DFT results

We ran EAM (force field) on orthorhombic AuCu3 (#25) and found that its unit cell volume is 53.26 Å³ and its number of formula units Z is 1.

When Mg2AgAlTe4 (I-42m) is calculated with r²SCAN, the volume of the unit cell (16 atoms) is 516.2 Å³.

We ran PBEsol on trigonal Hg4STe3 (#156) and found that its volume of the unit cell is 257.2 Å³ and its number of formula units Z is 1.

When C14 ScFe2 is calculated with revPBE, the cell volume V (12 atoms) is 173.3 Å³.

We ran HSE06 on orthorhombic MoNi5 (#65) and found that its unit cell volume (12 atoms) is 133.8 Å³.

When rhombohedral NbNi3 (#166) is calculated with r²SCAN, the cell volume V (hexagonal axes) is 434.5 Å³ and the number of atoms in the cell is 36.

When tetragonal ScTiGe (#129) is calculated with PBEsol, the conventional cell volume (6 atoms) is 107.9 Å³.

When trigonal CsLiSO4 (#159) is calculated with r²SCAN0, the cell volume V is 225.4 Å³ and the number of atoms in the cell is 14.

We ran revPBE+D3(BJ) on rhombohedral RbO3F (#160) and found that its unit-cell volume (hexagonal axes, Z = 3) is 309.5 Å³ and its volume per atom is 20.63 Å³.

When rhombohedral RbTbSe2 (#166) is calculated with optB88-vdW, the cell volume V (hexagonal axes, 12 atoms) is 368.2 Å³.

We ran r²SCAN on orthorhombic Mg3Zn (#63) and found that its unit cell volume (16 atoms) is 319.4 Å³ and its volume per atom is 19.96 Å³.

When TaNO (I41md) is calculated with PBEsol, the cell volume V (12 atoms) is 156.0 Å³ and the volume per atom is 13.00 Å³.

When cubic HfAs (#225) is calculated with PBEsol, the volume of the conventional unit cell (Z = 4) is 154.0 Å³ and the volume per atom is 19.25 Å³.

When monoclinic Rb5AsSe4 (#4) is calculated with HSE06+D3, the cell volume V is 716.0 Å³ and the number of formula units Z is 2.

When monoclinic LiV3O8 (#11) is calculated with PBE, the volume of the conventional unit cell (Z = 2) is 283.2 Å³ and the volume per atom is 11.80 Å³.

We ran SevenNet-0 (machine-learned potential) on trigonal MgCd3Se2Te2 (#156) and found that its cell volume V (8 atoms) is 258.6 Å³.

We ran PBEsol on monoclinic NiAgIr3 (#8) and found that its unit cell volume is 138.7 Å³, its number of atoms in the cell is 10 and its volume per atom is 13.87 Å³.

When TaPdGe (P-6m2) is calculated with SCAN (remark: doubtful: the cell isn't fully relaxed), the unit cell volume is 46.24 Å³ and the number of atoms in the cell is 3.

When monoclinic C12H8AuN5O3 (#5) is calculated with r²SCAN+D4+SOC, the unit cell volume (Z = 2) is 657.4 Å³.

We ran r²SCAN on monoclinic Au2Zn8In (#12) and found that its cell volume V is 369.2 Å³ and its number of atoms in the cell is 22.

We ran r²SCAN+D3 on orthorhombic MoBr3 (#59) and found that its volume of the conventional unit cell (Z = 4) is 464.5 Å³ and its volume per atom is 29.03 Å³.

We ran r²SCAN on Rb2KMoO3F3 (R3) and found that its volume of the unit cell (hexagonal axes) is 534.6 Å³ and its number of formula units Z is 3.

We ran MACE-MPA-0 (machine-learned potential) on rhombohedral Nb2NO (#166) (remark: doubtful: it relaxed to a cell whose proportions differ from the given one's by over 8%) and found that its unit cell volume (hexagonal axes) is 136.0 Å³ and its number of atoms in the cell is 12.

When cubic Mg3MoN4 (#215) is calculated with r²SCAN, the unit-cell volume (8 atoms) is 102.5 Å³ and the volume per atom is 12.81 Å³.

We ran LDA on tetragonal ZnBi2TiO6 (#99) and found that its volume of the unit cell (10 atoms) is 129.0 Å³.

We ran r²SCAN+rVV10 on rhombohedral GaV2Cl7 (#148) and found that its unit cell volume (hexagonal axes, 60 atoms) is 1419 Å³.

When BaS (Pm-3m) is calculated with MACE-MPA-0 (machine-learned potential), the unit cell volume is 57.53 Å³ and the number of formula units Z is 1.

We ran r²SCAN on ZrMo2O5 (P1) and found that its unit cell volume (24 atoms) is 301.7 Å³.

When orthorhombic Li3AuSe2 (#72) is calculated with HSE06, the conventional cell volume (24 atoms) is 469.0 Å³.

We ran r²SCAN on ZnTe2O5 (Pbcn) and found that its cell volume (32 atoms) is 468.8 Å³ and its volume per atom is 14.65 Å³.

When post-aragonite CaCO3 is calculated with PET-OMat-S (machine-learned potential), the unit-cell volume is 111.5 Å³, the number of formula units Z is 2 and the volume per atom is 11.15 Å³.

When Y2Sc5N7 (R-3m) is calculated with PET-MAD-S 1.6 (machine-learned potential), the cell volume (hexagonal axes) is 513.2 Å³ and the number of formula units Z is 3.